{"compound": "zircon-type O4ScV", "method": "HSE06", "cell volume [Å³]": 279.8, "number of formula units Z": 4}
{"compound": "SrLaPt", "space_group": "Pmmn", "method": "r2SCAN", "cell volume [Å³]": 224.8, "number of atoms in the cell": 6, "volume per atom [Å³]": 37.47}
{"compound": "CdCeNi4", "space_group": "F-43m", "method": "PET-OMat-S (machine-learned potential)", "cell volume [Å³]": 353.1, "number of atoms in the cell": 24}
{"compound": "InSbSn4", "space_group": "P3m1", "method": "PBEsol", "cell volume (Z = 9) [Å³]": 1869, "volume per atom [Å³]": 34.61}
{"compound": "FeMn3Ta2", "space_group": "P4/mmm", "method": "r2SCAN", "cell volume [Å³]": 83.46, "number of atoms in the cell": 6, "volume per atom [Å³]": 13.91}
{"compound": "CrMo2N", "space_group": "P63/mmc", "method": "SevenNet-0 (machine-learned potential)", "cell volume [Å³]": 97.36, "number of formula units Z": 2, "volume per atom [Å³]": 12.17}
{"compound": "Al2S4Sn", "space_group": "I422", "method": "r2SCAN", "cell volume (Z = 2) [Å³]": 317.0, "volume per atom [Å³]": 22.64}
{"compound": "O12SSe4Ti", "space_group": "P-1", "method": "PBEsol", "cell volume (Z = 1) [Å³]": 247.0}
{"compound": "Ba2O6TiZr", "space_group": "P4/mmm", "method": "PBEsol", "cell volume [Å³]": 136.6, "number of formula units Z": 1, "volume per atom [Å³]": 13.66}
{"compound": "As2Na2OTi2", "space_group": "I4/mmm", "method": "r2SCAN+D3", "cell volume (14 atoms) [Å³]": 245.4}
{"compound": "B4Fe3Ni5", "space_group": "Pm", "method": "SevenNet-l3i5 (machine-learned potential)", "cell volume [Å³]": 106.2, "number of atoms in the cell": 12}
{"compound": "F6NiTi", "space_group": "Fm-3m", "method": "PBE+U", "cell volume (32 atoms) [Å³]": 484.3, "volume per atom [Å³]": 15.13}
{"compound": "Rb2US2Br2", "space_group": "I4/mmm", "method": "r2SCAN+rVV10", "cell volume [Å³]": 479.8, "number of atoms in the cell": 14}
{"compound": "CaZn", "space_group": "P4/mmm", "method": "PBEsol", "cell volume [Å³]": 47.15, "number of atoms in the cell": 2}
{"compound": "As3Ca4Na4P", "space_group": "P-43m", "method": "optB86b-vdW", "cell volume [Å³]": 322.6, "number of formula units Z": 1}
{"compound": "Bi2O6TiZn", "space_group": "I4mm", "method": "rev-vdW-DF2", "cell volume (20 atoms) [Å³]": 269.2, "volume per atom [Å³]": 13.46}
{"compound": "B2Rh3Y", "space_group": "P6/mmm", "method": "r2SCAN", "cell volume [Å³]": 78.54, "number of formula units Z": 1}
{"compound": "Ge2Si", "space_group": "I41/amd", "method": "MS2", "cell volume [Å³]": 262.0, "number of formula units Z": 4}
{"compound": "La2LuO6Y", "space_group": "P-6m2", "method": "HSE06", "cell volume (Z = 1) [Å³]": 202.4}
{"compound": "Ir2Al3", "space_group": "I4/mmm", "method": "PET-MAD-S 1.6 (machine-learned potential)", "cell volume (10 atoms) [Å³]": 140.0}
{"compound": "BRh3Sc", "space_group": "Pm-3m", "method": "PBEsol", "cell volume [Å³]": 67.90, "number of formula units Z": 1}
{"compound": "Mg(N3)2", "space_group": "Fddd", "method": "HSE06", "cell volume [Å³]": 1130, "number of formula units Z": 8}
{"compound": "Cs2LiInCl4", "space_group": "P4mm", "method": "PBEsol", "cell volume [Å³]": 272.8, "number of formula units Z": 1}
{"compound": "Ag3Zn", "space_group": "Pm-3m", "method": "r2SCAN", "cell volume (4 atoms) [Å³]": 65.98}